DFT results

formula; symmetry; method; result
orthorhombic Bi2 Ru1; Pnnm; PBEsol; "unit cell volume 141.0 Å³; number of formula units Z 2"
PbS; F-43m; PET-OMAD-S (machine-learned potential); unit-cell volume (8 atoms) 278.3 Å³
orthorhombic Nd1 S4 Sb1 Sr1; Pnma; r2SCAN+rVV10; "unit-cell volume 685.2 Å³; number of formula units Z 4"
full-Heusler LiIrGa₂; -; PET-OMAD-S (machine-learned potential); cell volume (Z = 4) 217.3 Å³
tetragonal In3 Pt1 Y4; P4/mmm; r2SCAN; conventional cell volume (8 atoms) 202.0 Å³
AgInSiTe4; Cmcm; r2SCAN+rVV10; unit-cell volume (28 atoms) 868.3 Å³
orthorhombic As1 Ga1 In3 P3; Pmm2; PBEsol; unit cell volume (8 atoms) 197.4 Å³
orthorhombic Cu1 Ni1 Sn2; Pmma; SevenNet-l3i5 (machine-learned potential); "cell volume V 145.3 Å³; number of formula units Z 2"
GePb3C3Sn; R3m; PBE; "volume of the conventional unit cell (hexagonal axes) 532.7 Å³; number of atoms in the cell 24"
Sc7Ge2Te2; Imm2; r2SCAN; unit cell volume (22 atoms) 494.5 Å³
tetragonal Cu1 Ge2 Mn1 Pd1; I4̄m2; HSE03; cell volume (Z = 2) 163.8 Å³
A15 V3Au; Pm-3n; PBEsol; "volume of the unit cell 111.1 Å³; number of atoms in the cell 8"